At the r²SCAN level, Ba₂Ag₃AlGe₄ (space group P4̄m2) shows a ρ × λ (worst axis) of 52.1 ×10⁻¹⁶ Ω m².

According to r²SCAN, amorphous SiO2/HfO2 with an oxide layer of La (remark: a learned potential made the glass) has a threshold-voltage change (ΔV_TH) of -0.573 V, an added stack thickness Δt of 2.96 Å and a relative energy per cation (crystalline oxide = 0) of -0.531 eV.

At the r2SCAN+rVV10 level, BiIn₄Te₃ (space group I4/mmm) shows a mean imaginary part of the interband dielectric function from 800 to 2500 nm of 11.

According to r²SCAN, ordered VW₀.₅Mo₀.₅ (space group F4̄3m) has an average volume per atom of 14 Å3/atom.

At the r²SCAN level, Co4In3Ge (space group P4/mmm) (at 10 GPa) shows a net magnetization of 0.3 μ_B/atom.

According to r2SCAN shifted to the HSE06 gap, hexagonal perovskite Ba₅Ta₄O₁₅ has a direct-transition absorption onset at α = 1 × 10⁴ cm⁻¹ of 4.98 eV, a calculated E_onset − E_g of 0.43 eV, a direct-transition absorption onset at α = 10 × 10⁴ cm⁻¹ of 5.34 eV, an absorption coefficient at 589 nm from direct transitions of 0.00 per μm and an ideal solar cell efficiency for a 0.5 μm thick absorber with direct absorption only of 0.0 %.

At the r2SCAN+rVV10 level, Si₇C₉ (space group P3m1) shows a bulk modulus B of 241 GPa.

At the r2SCAN+rVV10 level, Ag2HgGeTe2S2 (space group C2) shows a ⟨V_Bader⟩(Ag) of 22.4 Å^3, a ⟨V_Bader⟩(Hg) of 27.2 Å^3, a ⟨V_Bader⟩(Ge) of 16.8 Å^3, a ⟨V_Bader⟩(Te) of 35.6 Å^3 and a ⟨V_Bader⟩(S) of 25.7 Å^3.